First-principles data

Task: estimate the rev-vdW-DF2 result for HfSn4Se10 (P-3m1) (+1% biaxial strain in the (0001) plane, other dimensions held).
Answer: electron effective mass m* 0.40 m_e